{"compound": "perovskite BaS3Zr", "space_group": "Pnma", "method": "PBEsol", "volume [Å³ per atom]": 24.3}
{"compound": "LaSe3Sr2", "space_group": "C2/m", "method": "r2SCAN+rVV10", "D(E_F) [per eV per atom]": 0.35}